Computed values

trigonal LaMnAsO$_{6}$ (P312, trigonal) by r²SCAN → unit cell volume 110.1 Å³, number of atoms in the cell 9
trigonal MgBe$_{2}$P$_{2}$ (P$\bar{3}$m1, trigonal) by r2SCAN+rVV10 → conventional cell volume (5 atoms) 71.00 Å³